LiBa3TcO6 (C2/c, no. 15)
functional: r2SCAN
width of the fully spin-polarized energy window below the VBM: 1.62 eV
opposite-spin conduction band edge above the CBM: 0.72 eV

Si2CN4 (Aea2, no. 41), uniaxial strain ∥ [100]: +1.2%
functional: HISS
V/N: 13.1 Å3/atom

TiPt4Al3 (I4/mmm)
functional: MACE-MPA-0 (machine-learned potential)
wavenumber of the lowest-lying optical phonon at the Brillouin zone centre (negative if imaginary): -44.59 cm⁻¹

Ru2Ge (Fm-3m, no. 225)
functional: BEEF-vdW
ΔEf: 0.26 eV per atom

Rb3(B12H12)Br (R-3m, no. 166)
functional: r2SCAN
⟨V_Bader⟩(Rb): 28.3 Å^3
⟨V_Bader⟩(B): 6.7 Å^3
⟨V_Bader⟩(H): 10.9 Å^3
⟨V_Bader⟩(Br): 43.6 Å^3

CaIn2As2(10-14) surface (R-3m, no. 166), In termination above As, from the bulk band edges
functional: HSE06
surface electron affinity: 3.05 eV

Ta4SiC2 (Cmcm, no. 63)
functional: r2SCAN
net magnetic moment μ: 0.00 μB per atom

AgBSe2(01-1) surface (P-1, no. 2), Se termination above Ag
functional: r2SCAN+rVV10
surface formation energy: 0.29 J/m²